{"compound": "Rb2U2O7", "space_group": "P2_1/c", "method": "r²SCAN", "average net Bader charge per Rb atom [e]": 0.88, "average net Bader charge per U atom [e]": 3.01, "average net Bader charge per O atom [e]": -1.11}
{"compound": "Sr2Cu3O5", "space_group": "Cmmm", "method": "r²SCAN", "average net Bader charge per Sr atom [e]": 1.59, "average net Bader charge per Cu atom [e]": 1.03, "average net Bader charge per O atom [e]": -1.25}